First-principles data

| Formula | Symmetry | Theory | Volume of the unit cell (Z = 4) [Å³] |
|---|---|---|---|
| Cs2PdF6 | Fm-3m | r2SCAN+rVV10 | 697.7 |